TiMoS4 (space group Pm)
functional: GFN1-xTB (tight binding)
cell volume: 104.5 Å³
number of atoms in the cell: 6

Ta2Te5 (space group C2/m)
functional: r2SCAN+rVV10
cell volume (28 atoms): 760.5 Å³
volume per atom: 27.16 Å³

SbNS2Cl6 (space group Immm)
functional: rev-vdW-DF2
cell volume (Z = 2): 506.0 Å³

SrTlO6Br (space group P312)
functional: HSE06
remark: doubtful: two programs disagree under PBEsol
cell volume (9 atoms): 130.8 Å³

Cs2BaSrBi2 (space group P21/m)
functional: r2SCAN+rVV10
cell volume: 568.2 Å³
number of formula units Z: 2

Cs3ScU2Te6 (space group C2/m)
functional: r2SCAN+rVV10
cell volume: 945.6 Å³
number of formula units Z: 2

Mg4GeS6 (space group Cc)
functional: r2SCAN
cell volume (44 atoms): 972.4 Å³
volume per atom: 22.10 Å³

cubic barium fluoride (space group Fm-3m)
functional: HSEsol
cell volume: 230.0 Å³
number of atoms in the cell: 12

hafnium pyrovanadate (HfV2O7) (space group R-3)
functional: r2SCAN+U+rVV10
cell volume (hexagonal axes): 3960 Å³
number of formula units Z: 24

MgZnGe2As4 (space group I-4)
functional: PBEsol
cell volume (16 atoms): 375.8 Å³

K2MgH4 (space group I4/mmm)
functional: r2SCAN+rVV10
cell volume (14 atoms): 214.1 Å³

Ti4CrS4 (space group I4/m)
functional: PBEsol
cell volume: 272.8 Å³
number of atoms in the cell: 18

Cu2AuPSe4 (space group I-42m)
functional: r2SCAN
cell volume (Z = 2): 345.6 Å³
volume per atom: 21.60 Å³

MnFe2Ni9 (space group P4/mmm)
functional: MEAM (force field)
cell volume (12 atoms): 135.0 Å³
volume per atom: 11.25 Å³

Mg2Au2Ag3 (space group C2/m)
functional: PET-OMAD-S (machine-learned potential)
cell volume: 237.4 Å³
number of atoms in the cell: 14

MgAlH5 (space group P21/c)
functional: r2SCANh
cell volume (28 atoms): 257.3 Å³